Simulation summary

K$_2$EuNb$_2$O$_7$ (I4/mmm, #139) was studied in DFT (r2SCAN), where its unit cell volume equals 344.2 Å³, its number of atoms in the cell equals 24 and its volume per atom equals 14.34 Å³.

the praseodymium palladium silicide PrPd2Si (Pnma, #62) was studied in DFT (r2SCAN), where its cell volume V equals 300.3 Å³ and its number of atoms in the cell equals 16.

Ba$_2$BiInS$_5$ (Cmc2$_1$, #36) was studied in BEEF-vdW, where its unit cell volume (Z = 4) equals 1029 Å³.

K$_2$Tl$_4$Cu$_3$Cl$_{10}$ (Pmm2, #25) was studied in r2SCAN+rVV10, where its volume of the unit cell equals 468.7 Å³, its number of formula units Z equals 1 and its volume per atom equals 24.67 Å³.

GaAl6N4As3 (R3m) was studied in PET-MAD-S 1.6 (machine-learned potential), where its volume of the conventional unit cell (hexagonal axes) equals 631.7 Å³, its number of formula units Z equals 3 and its volume per atom equals 15.04 Å³.

Mn$_4$CuC$_2$As (P$\bar{6}$m2, #187) was studied in HISS (remark: doubtful), where its volume of the unit cell (8 atoms) equals 106.6 Å³.

hexagonal strontium nickelate (P6$_3$/mmc, #194) was studied in DFT (r2SCAN), where its cell volume (Z = 2) equals 118.6 Å³.

Within PET-OMAD-S (machine-learned potential), Au$_2$CuPS$_4$ (I$\bar{4}$, #82) is found to have a conventional cell volume of 304.0 Å³ and a number of atoms in the cell of 16.